DFT results

monoclinic Ba3Nb5O14N in Pc, no. 7
functional: HSE06, on the structure from r2SCANh, of the electrons alone, at long wavelengths
index of refraction calculated with HSE06: 2.186
birefringence Δn calculated with HSE06: 0.034